Computed values

We ran r2SCAN meta-GGA on BiMnO3 (C2/c) and found that its cohesive energy is 4.48 eV per atom.
As measured, ZrO2 (P21/c) has a cohesive energy of 7.59 eV per atom (atomization enthalpy at 298 K, from measured heats, thermochemical cycle). We ran r2SCAN+rVV10 on cubic ZrO2 (Fm-3m) and found that its cohesive energy is 7.65 eV per atom.
When CsCl-type PdAl is calculated with r2SCAN+rVV10, the cohesive energy is 4.98 eV per atom.
When AuGa2 (Fm-3m) is calculated with r2SCAN meta-GGA, the cohesive energy is 3.24 eV per atom.
We ran r2SCAN meta-GGA on D022 TaPd3 (I4/mmm) and found that its cohesive energy is 5.52 eV per atom.
When B2 ScAl is calculated with r2SCAN+rVV10, the cohesive energy is 4.46 eV per atom.
We ran r2SCAN meta-GGA on Heusler Ru2MnGe and found that its cohesive energy is 5.28 eV per atom.
When MgNb2O6 (Pbcn) is calculated with r2SCAN meta-GGA, the cohesive energy is 6.51 eV per atom.
Experiment gives HgSe (F-43m) a cohesive energy of 344 kJ/mol, or 1.78 eV per atom (heats of formation). When zinc-blende HgSe (F-43m) is calculated with r2SCAN meta-GGA, the cohesive energy is 1.75 eV per atom.
When 3R-AgGaO2 is calculated with r2SCAN meta-GGA, the cohesive energy is 4.24 eV per atom.
Experiment gives ZnBr2 (I41/acd) a cohesive energy of 162.6 kcal/mol. We ran r2SCAN+rVV10 on ZnBr2 (I4_1/acd) and found that its cohesive energy is 2.56 eV per atom.